Simulation summary

compound, space group, theory, ΔE_hull [meV per atom], cohesive energy [eV/atom], ρ [g cm⁻³], E_form (SOC) [eV/atom]
rhombohedral CsKSn2O3, "R-3m, #166", r2SCAN+rVV10, 21, 4.07, 4.60, -1.607